Computed values

BaPdCuGa (R3m), (0001)-plane biaxial strain: +3%
functional: TM
calculated bandgap energy: 0.00 eV

C12H10FN3O (P21)
functional: r2SCAN+rVV10 shifted to the HSE06 gap
static refractive index n(0): 1.91
ε∞: 3.66
refractive index at a wavelength of 589 nm: 2.08
long-wavelength Δn: 0.242
589 nm birefringence: 0.383
V-number: 5.0